KTa$_2$Nb$_2$O$_6$ (P4/mmm, No. 123), (001)-oriented surface
functional: DFT (r2SCAN)
E$_{ad}$ (intact CH$_4$, r2SCAN): -0.18 eV